Q: What does DFT (r2SCAN) give for gamma-titanium monoaluminide (P4/mmm) (at 8 GPa)?
A: The density of states within about 0.2 eV of the Fermi energy is 0.769 states/eV per atom, the average electron speed at the Fermi level is 4.199 10⁵ m/s, the polarization-averaged intraband plasma energy is 5.192 eV, the basal-plane Drude plasma energy ħω_p is 5.373 eV, the c-axis Drude plasma frequency is 4.810 eV and the ρ0λ averaged over transport directions is 8.714 10⁻¹⁶ Ω m².